Simulation summary

chalcopyrite copper gallium selenide (space group I-42d, tetragonal); HSE06+D3; net magnetic moment 0.00 μB/formula unit
orthorhombic iron orthotantalate (space group F222, orthorhombic); N12; magnetic moment 0.00 μB/formula unit
cubic Laves phase Fe2Zr; PBEsol; total spin moment 3.02 μB/formula unit
rhombohedral TaCrN2 (space group R-3m, rhombohedral); LDA (remark: other calculations of this phase find no net moment); total magnetic moment 1.61 μB per formula unit
Sc6NiAg2 (space group Amm2); r2SCAN; net magnetic moment 2.77 μB per formula unit
hexagonal potassium trichloronickelate(II) (space group P63/mmc, hexagonal); r2SCAN+rVV10; magnetic moment per formula unit 0.00 μB
orthorhombic HgPtCa2As2 (space group Pmmn, orthorhombic); r2SCAN; net magnetic moment 0.00 μB/formula unit
Co3Si (space group I4/mcm); HSEsol; total spin moment per formula unit 4.73 μB
PbLaRhTiO6 (space group Pc); r2SCAN; magnetic moment per formula unit 0.00 μB
Rb5Ni2FeO6 (space group I-42d); PBE+U (remark: another spin order may be lower); net magnetic moment 0.99 μB per formula unit
tetragonal AlRh2Ni2NaRbSi3 (space group P4mm, tetragonal); r2SCAN+rVV10; total spin moment 0.00 μB/formula unit
monoclinic C4H9CuNO3 (space group P21/c, monoclinic); r2SCAN+rVV10; total spin moment per formula unit 0.00 μB